r2SCAN with spin–orbit coupling gives electrons in the conduction band of beta-BBO (BBO) a Seebeck coefficient at 900 K (doping 1e+18 per cm³) of -556 μV/K, a Seebeck coefficient at 900 K (doping 1e+19 per cm³) of -359 μV/K and a Seebeck coefficient at 900 K (doping 1e+20 per cm³) of -174 μV/K. r2SCAN with HSE06 band edges gives nickel on the scandium site in Sc3GaO6 in R-3 a transition level above valence band (+3/+2) of 0.13 eV, a transition level below conduction band (+3/+2) of 6.13 eV, a transition level above valence band (+2/+1) of 0.41 eV, a transition level below conduction band (+2/+1) of 5.85 eV, a transition level above valence band (+1/0) of 1.50 eV and a transition level below conduction band (+1/0) of 4.76 eV. r2SCAN predicts that GaAlO3 in R32 has a powder d of 0.29 pm/V, a largest d with pump and harmonic polarised alike of 0.42 pm/V and a Miller ratio of 0.018 pm/V. PBEsol predicts that Ba2RhPdSn4 in Amm2 (-1.5% (100) biaxial strain) has a volume of 26.0 Å³ per atom.